* Ca7 Ge1 N6 (Pbcn): r2SCAN me* 0.38 mₑ
* Ho2(C2O4)(HPO3)2·4H2O (P-1): r2SCAN me* 12.00 mₑ
* C18H17Cl2NO5 (P1): r2SCAN+rVV10 me* 3.20 mₑ
* potassium iron palladium bromide KFe2PdBr8 (Cm): r2SCAN+U+rVV10 me* 3.10 mₑ
* thallium zinc manganese bromide Tl2ZnMnBr6 (I4): r2SCAN+U+rVV10 me* 0.46 mₑ
* gold chromium oxide AuCrO4 (P21/m): r2SCAN+U me* 0.62 mₑ
* KDyGe2O6 (C2/c): r2SCAN me* 0.47 mₑ
* KLiPdF6 (P312): r2SCAN me* 20.00 mₑ
* C18H16FNO (P21): r2SCAN+rVV10 me* 3.30 mₑ
* Cr2 S3 Se1 (P3m1): r2SCAN+D3(BJ) (remark: doubtful: the gap is so narrow that the bands may be inverted) me* 1.23 mₑ
* Bi3 Cl4 Eu1 O4 (Pmm2): r2SCAN+rVV10 me* 10.00 mₑ
* BAlN2 (Pca21): GLLB-SC me* 0.57 mₑ
* silver bismuth neptunium sulfide AgBiNpS4 (Imma): r2SCAN+rVV10 me* 8.30 mₑ
* lanthanum manganese fluoride LaMnF7 (P21/c): r2SCAN+U me* 20.00 mₑ
* lithium hexafluoroplumbate(IV) (P-31m): PBEsol me* 0.83 mₑ
* Br1 Cl1 Mg1 O2 Sr2 (I4mm): MS1 me* 0.36 mₑ
* cobalt manganese oxide CoMn4O8 (R-3m): r2SCAN+U me* 1.70 mₑ
* strontium zinc phosphide SrZn2P2 (P-3m1): r2SCAN me* 0.34 mₑ
* BaSiTe3 (C2/m): r2SCAN me* 0.69 mₑ
* O4 Si1 V2 (Pnma): r2SCAN+U me* 0.51 mₑ
* CaEu3Nb2O9 (P-3m1): r2SCAN me* 0.98 mₑ
* Al2 Ca2 Mn1 O13 Si3 (P21/m): r2SCAN+U me* 26.00 mₑ
* Sr3SiN3 (R-3): TASK me* 1.27 mₑ
* RbMg2TlBi2 (P4mm): r2SCAN+rVV10 me* 0.37 mₑ